First-principles data

Compound	Space group	Theory	Result
LiH	Fm-3m	HSE06	calculated minimum direct band gap 4.034 eV
CoFeMnP	F-43m, #216	r²SCAN	density ρ 7.85 g/cm3; E_compound − E_competing phases 262 meV per atom; cohesive energy 4.24 eV/atom; Fermi-level density of states 0.35 per eV per atom
HgCr2Se3S	Imm2	r²SCAN fit to orders, Monte Carlo	Curie temperature from energy mapping 180 K
Cr2MnLi3O6	P-1, #2	r²SCAN+U	ΔH_f -2.32 eV/atom